Computed values

α-tin monoxide, two-dimensional crystal, 4 layers thick
functional: PBE+D3(BJ)
cleavage energy: 0.58 J/m²

CdI2-type tin diselenide, two-dimensional crystal, 2 layers thick
functional: PBE+D3(BJ)
cleavage energy: 0.37 J/m²

monoclinic PTeAsSe2 (No. 8), two-dimensional crystal, 2 layers thick
functional: PBE+D3(BJ)
cleavage energy: 0.54 J/m²

beta-InSe (P63/mmc), sheet, 3 layers
functional: MACE-MPA-0+D3(BJ) (machine-learned potential)
cleavage energy: 0.29 J/m²